DFT results

| Formula | Symmetry | Method | Result |
|---|---|---|---|
| PdPt6Sb | P4/mmm | r2SCAN meta-GGA | avg. Bader vol. (Pd) 13.9 Å3; avg. Bader vol. (Pt) 16.4 Å3; avg. Bader vol. (Sb) 14.5 Å3 |
| Zr3Pt3ZnAl2 | No. 38 | r2SCAN meta-GGA | avg. Bader vol. (Zr) 13.7 Å3; avg. Bader vol. (Pt) 28.8 Å3; avg. Bader vol. (Zn) 14.7 Å3; avg. Bader vol. (Al) 8.1 Å3 |
| double perovskite barium dysprosium niobate | - | r2SCAN meta-GGA | avg. Bader vol. (Ba) 23.1 Å3; avg. Bader vol. (Dy) 12.8 Å3; avg. Bader vol. (Nb) 8.7 Å3; avg. Bader vol. (O) 14.0 Å3 |
| NiAuSn4 | No. 14 | r2SCAN meta-GGA | avg. Bader vol. (Ni) 15.7 Å3; avg. Bader vol. (Au) 27.1 Å3; avg. Bader vol. (Sn) 24.2 Å3 |
| Ba4Ag3 | No. 166 | r2SCAN meta-GGA | avg. Bader vol. (Ba) 34.7 Å3; avg. Bader vol. (Ag) 44.2 Å3 |
| Ba6IrPdAu2 | R3 | r2SCAN meta-GGA | avg. Bader vol. (Ba) 37.1 Å3; avg. Bader vol. (Ir) 45.4 Å3; avg. Bader vol. (Pd) 46.2 Å3; avg. Bader vol. (Au) 48.4 Å3 |
| Sc4Ni2Ru | No. 166 | r2SCAN meta-GGA | avg. Bader vol. (Sc) 12.1 Å3; avg. Bader vol. (Ni) 26.0 Å3; avg. Bader vol. (Ru) 23.8 Å3 |
| Sc3TiAs4 | No. 65 | r2SCAN meta-GGA | avg. Bader vol. (Sc) 10.9 Å3; avg. Bader vol. (Ti) 10.8 Å3; avg. Bader vol. (As) 28.3 Å3 |
| Mg5AgGa2 | No. 55 | r2SCAN meta-GGA | avg. Bader vol. (Mg) 7.4 Å3; avg. Bader vol. (Ag) 38.3 Å3; avg. Bader vol. (Ga) 39.5 Å3 |
| C17H12FNO3 | P21 | r2SCAN+rVV10 | avg. Bader vol. (C) 9.5 Å3; avg. Bader vol. (H) 6.4 Å3; avg. Bader vol. (O) 15.0 Å3; avg. Bader vol. (N) 15.8 Å3; avg. Bader vol. (F) 15.9 Å3 |
| KCo2ScCl8 | No. 12 | r2SCAN+U+rVV10 | avg. Bader vol. (K) 22.4 Å3; avg. Bader vol. (Co) 12.9 Å3; avg. Bader vol. (Sc) 9.6 Å3; avg. Bader vol. (Cl) 31.0 Å3 |
| LaRe4GeSi | No. 38 | r2SCAN meta-GGA | avg. Bader vol. (La) 20.9 Å3; avg. Bader vol. (Re) 16.9 Å3; avg. Bader vol. (Ge) 19.3 Å3; avg. Bader vol. (Si) 16.8 Å3 |
| C32H36Br2N4 | No. 2 | r2SCAN+rVV10 | avg. Bader vol. (C) 9.2 Å3; avg. Bader vol. (H) 6.5 Å3; avg. Bader vol. (N) 14.1 Å3; avg. Bader vol. (Br) 33.9 Å3 |
| Nb5Ir4Zn | No. 123 | r2SCAN meta-GGA | avg. Bader vol. (Nb) 13.4 Å3; avg. Bader vol. (Ir) 19.0 Å3; avg. Bader vol. (Zn) 16.0 Å3 |
| LuSi (lutetium monosilicide) | No. 63 | r2SCAN meta-GGA | avg. Bader vol. (Lu) 15.6 Å3; avg. Bader vol. (Si) 24.0 Å3 |
| SrAg3Ge | No. 129 | r2SCAN meta-GGA | avg. Bader vol. (Sr) 19.8 Å3; avg. Bader vol. (Ag) 22.8 Å3; avg. Bader vol. (Ge) 23.2 Å3 |
| Ti2GeN | No. 166 | r2SCAN meta-GGA | avg. Bader vol. (Ti) 9.5 Å3; avg. Bader vol. (Ge) 21.3 Å3; avg. Bader vol. (N) 11.5 Å3 |
| Fr5HBr4 | No. 139 | r2SCAN+rVV10 | avg. Bader vol. (Fr) 47.5 Å3; avg. Bader vol. (H) 28.8 Å3; avg. Bader vol. (Br) 47.5 Å3 |
| NbVIr2Sn2 | No. 6 | r2SCAN meta-GGA | avg. Bader vol. (Nb) 14.8 Å3; avg. Bader vol. (V) 11.5 Å3; avg. Bader vol. (Ir) 24.8 Å3; avg. Bader vol. (Sn) 19.6 Å3 |
| ZrMoCr | No. 74 | r2SCAN meta-GGA | avg. Bader vol. (Zr) 15.2 Å3; avg. Bader vol. (Mo) 21.0 Å3; avg. Bader vol. (Cr) 15.4 Å3 |
| Mo2Ru5AlB2 | P4/mbm | r2SCAN meta-GGA | avg. Bader vol. (Mo) 13.3 Å3; avg. Bader vol. (Ru) 15.8 Å3; avg. Bader vol. (Al) 4.8 Å3; avg. Bader vol. (B) 6.6 Å3 |
| MgNiFe4O8 | No. 12 | r2SCAN+U | avg. Bader vol. (Mg) 4.4 Å3; avg. Bader vol. (Ni) 8.4 Å3; avg. Bader vol. (Fe) 8.4 Å3; avg. Bader vol. (O) 12.5 Å3 |
| Hf2MnFe5B2 | No. 127 | r2SCAN meta-GGA | avg. Bader vol. (Hf) 12.3 Å3; avg. Bader vol. (Mn) 12.4 Å3; avg. Bader vol. (Fe) 12.3 Å3; avg. Bader vol. (B) 9.4 Å3 |
| Mg2Au4Al3 | Cmce | r2SCAN meta-GGA | avg. Bader vol. (Mg) 6.6 Å3; avg. Bader vol. (Au) 31.0 Å3; avg. Bader vol. (Al) 7.9 Å3 |